Q: What does r2SCAN+rVV10 give for a-Ge18Se48Te34 (remark: a learned potential made the glass; its conductivities tend to be high)?
A: The Cahill–Pohl κ_min at room temperature is 0.23 W/m-K, the κ_min (Cahill-Pohl, high-T limit) is 0.23 W/m-K, the speed of sound (longitudinal) is 2.09 km s⁻¹ and the transverse elastic wave velocity is 1.13 km s⁻¹.

Task: estimate the GW (G0W0 from r2SCAN) result for ordered ZnSe0.125Te0.875 [#115].
Answer: theoretical band gap 2.21 eV

Q: What does r²SCAN give for Nb4 Ni4 P4 V1 [#87]?
A: The PDOS(EF) of niobium 4d orbitals per eV per atom of Nb is 0.60, the PDOS(EF) of vanadium 3d orbitals per eV per atom of V is 0.76, the PDOS(EF) of nickel 3d orbitals per eV per atom of Ni is 0.50 and the PDOS(EF) of phosphorus 3p orbitals per eV per atom of P is 0.096.

Q: What does r2SCAN with spin–orbit coupling give for Cl8 Pb2 Sn1 [#12]?
A: The valence-band spin-splitting energy is 0.00 meV, the valence-band spin-splitting coefficient α is 0.00 eV Å, the conduction-band spin splitting is 0.00 meV and the spin-splitting parameter α of the conduction band is 0.00 eV Å.

Task: estimate the PET-OMat-S (machine-learned potential) result for Ru3Pt [I4/mmm].
Answer: volume 14.2 Å^3/atom

Q: What does r²SCAN give for Ba3 La1 O4 [#139]?
A: The single-crystal elastic constant C11 is 149 GPa, the single-crystal elastic constant C12 is 56.4 GPa, the single-crystal elastic constant C13 is 55.3 GPa, the single-crystal elastic constant C33 is 143 GPa, the single-crystal elastic constant C44 is 38.1 GPa and the single-crystal elastic constant C66 is 36.3 GPa.

Q: What does r²SCAN give for Pt2Ni [Cmcm] (on the lattice of Ir2Ni)?
A: The longitudinal acoustic velocity (polycrystalline average) is 5.047 km s⁻¹, the isotropic aggregate VS is 2.434 km s⁻¹ and the ΘD (elastic) is 345.6 K.

Q: What does r2SCAN+U give for Ni1 O4 Te1 [#14] (at 600 K)?
A: The intragrain lattice thermal conductivity along a for a grain size of 100 nm is 5.3 W/m-K, the grain-interior phonon thermal conductivity parallel to b at 100 nm grain size is 6.0 W/m-K and the grain-interior phonon thermal conductivity parallel to c at 100 nm grain size is 8.0 W/m-K.